DFT results

Within LDA, AuCu3-type PuAl3 (remark: not the ground state) is found to have a net moment of 5.36 μB/formula unit.
Within HSEsol, SrMnSb2 in P4/nmm, #129 (remark: not the ground state) is found to have a net magnetic moment of 4.75 μB per formula unit.
CaLaNiO4 in I4mm, #107 was studied in r²SCAN+U, where its net magnetic moment per formula unit equals 1.00 μB.
CsZnMnF6 in Imma, #74 was studied in r2SCAN, where its total magnetic moment equals 0.00 μB per formula unit.
Li2CrTiO4 in Pnma was studied in r²SCAN+U, where its magnetic moment equals 2.0 μB/formula unit.
AgBr2 in I-4 was studied in HSEsol, where its total magnetic moment equals 0.00 μB/formula unit.
Within r2SCAN, GaTaBr8 in Cmcm is found to have a net magnetic moment per formula unit of 0.00 μB.
Bi2CoFeO6 in P4mm, #99 was studied in PBEsol, where its net moment per formula unit equals 1.0 μB.
Within r2SCAN, GdRhIn2 in Cmcm is found to have a total magnetic moment per formula unit of 7.4 μB.
Within r2SCAN, Zr2Si3 in Pmmn is found to have a magnetic moment of 0.00 μB/formula unit.
Within r²SCAN+rVV10, PbGe2O6 in P-31m is found to have a net magnetic moment of 0.00 μB/formula unit.
BaFe3Ti4O12 in Im-3, #204 was studied in r²SCAN+U, where its net magnetic moment equals 0.00 μB/formula unit.
Tl2GaPuBr6 in P21/c was studied in r²SCAN+U, where its net magnetic moment equals 5.0 μB per formula unit.
Within r2SCAN, KPdF3 in Pnma, #62 is found to have a total spin moment per formula unit of 0.00 μB.
Fe2TaNbO8 in Imm2 was studied in PBE (remark: not the ground state), where its net moment equals 10.00 μB per formula unit.
Within r2SCAN, Ni2IrPt2 in R-3m, #166 is found to have a total magnetic moment per formula unit of 3.03 μB.
Within PBEsol, Hf3MoSe6 in R-3 is found to have a total magnetic moment per formula unit of 0.43 μB.
Within r²SCAN+rVV10, tetragonal CsN3 in I4/mcm is found to have a net magnetic moment per formula unit of 0.00 μB.
Ba5Ti2Tc2O13 in Cmcm was studied in r2SCAN, where its magnetic moment equals 0.00 μB per formula unit.
Ta7W in Pm-3, #200 was studied in r²SCAN+rVV10, where its net moment equals 0.00 μB per formula unit.
Ni2TiSiO6 in C2/c, #15 was studied in r²SCAN+U, where its magnetic moment equals 0.00 μB/formula unit.
Within r2SCAN, BiFeAl2O6 in R3, #146 (remark: not the ground state) is found to have a total magnetic moment of 5.0 μB/formula unit.
AgCdPS4 in I-4, #82 was studied in r²SCAN+rVV10, where its magnetic moment equals 0.00 μB/formula unit.
Within r²SCAN+U, Cs2NiAuO4 in P-1 (remark: the magnetic order is undecided) is found to have a total magnetic moment of 1.00 μB/formula unit.